Computed values

bilayer with BiI3 on top of GeSe by r²SCAN+rVV10 with HSE06 band edges (remark: this method failed a lab check: barrier for holes) → valence band discontinuity ΔE_v (positive if higher in GeSe) 1.789 eV
Sc2CSb [P63/mmc], using the Ti2CSb cell parameters by rev-vdW-DF2 → calculated band gap 0.00 eV